DFT results

Compound	Space group	Method	Result
Zr3Co3Zn2Hg	Amm2	MACE-MPA-0 (machine-learned potential)	unit cell volume 294.1 Å³; number of atoms in the cell 18
Mg2Al2Se5	P-3m1	r2SCAN+rVV10	unit cell volume (9 atoms) 207.9 Å³; volume per atom 23.10 Å³
CsYAl2Sb2Te2	P-3m1	r2SCAN+rVV10	unit cell volume (8 atoms) 273.4 Å³; volume per atom 34.18 Å³
Sr3MgGeN4	Pnna	DFT (r2SCAN)	unit cell volume 589.7 Å³; number of formula units Z 4
PtNiGe2Si2	R-3m	MACE-MPA-0 (machine-learned potential)	unit cell volume (hexagonal axes, 18 atoms) 293.3 Å³
KRuO3	R-3	DFT (r2SCAN)	unit cell volume (hexagonal axes, 30 atoms) 436.5 Å³
Sc2MoTc3	P63/mmc	DFT (r2SCAN)	unit cell volume (12 atoms) 205.1 Å³
Zr4Al2CO	P312	DFT-PBEsol	unit cell volume 392.2 Å³; number of formula units Z 3